* CaZnOS (space group P63mc, #186): r2SCANh unit-cell volume 137.9 Å³, number of atoms in the cell 8
* Cs4Hg3ZnGa4Te12 (space group C2/c, #15): DFT-r2SCAN unit-cell volume 3677 Å³, number of atoms in the cell 96, volume per atom 38.30 Å³
* Cd3SeS2 (space group Cmc21, #36): r2SCAN+rVV10 unit-cell volume (24 atoms) 626.6 Å³, volume per atom 26.11 Å³
* CaCd3Zn (space group I4mm): DFT-r2SCAN unit-cell volume (Z = 2) 233.8 Å³, volume per atom 23.38 Å³
* ThB12 (space group Fm-3m, #225): DFT-PBEsol unit-cell volume (52 atoms) 432.1 Å³, volume per atom 8.310 Å³
* Ba6ZrSe8 (space group Fm-3m, #225): DFT-PBEsol unit-cell volume 2125 Å³, number of atoms in the cell 60
* FeTaNb2O6F6 (space group R-3, #148): r2SCAN+U+rVV10 unit-cell volume (hexagonal axes, Z = 3) 650.4 Å³
* YCuZnAl (space group R3m): PET-MAD-S 1.6 (machine-learned potential) unit-cell volume (hexagonal axes, 12 atoms) 221.1 Å³
* InAl2As3 (space group P3m1): DFT-PBE unit-cell volume (6 atoms) 152.6 Å³, volume per atom 25.44 Å³
* Ta3Nb5Au2 (space group Amm2): PET-MAD-S 1.6 (machine-learned potential) unit-cell volume 358.2 Å³, number of formula units Z 2, volume per atom 17.91 Å³
* rock-salt CrN (space group Fm-3m): DFT-PBE unit-cell volume 70.00 Å³, number of atoms in the cell 8
* Ge7S2SeTe4 (space group R3m, #160): DFT-r2SCAN unit-cell volume (hexagonal axes, Z = 3) 1064 Å³, volume per atom 25.34 Å³
* Mo: EAM (force field) unit-cell volume 31.26 Å³, number of atoms in the cell 2
* Cs2CaZn2S4 (space group C2/m, #12): PET-OMAD-S+D3(BJ) (machine-learned potential) unit-cell volume 434.8 Å³, number of atoms in the cell 18
* YCrTeO6 (space group P-31c, #163): DFT-r2SCAN unit-cell volume (18 atoms) 220.7 Å³
* Al3GaSnAs2Se (space group Cm, #8): PET-MAD-S 1.6 (machine-learned potential) unit-cell volume (Z = 2) 396.3 Å³, volume per atom 24.77 Å³